Calculated properties

## rhombohedral Al4C3, B incorporated on the C sublattice (B(C)), site 3a at 0 0 0, in the growth that favours it most
r2SCAN with HSE06 band edges results
formation energy with Fermi level in mid gap: 0.10 eV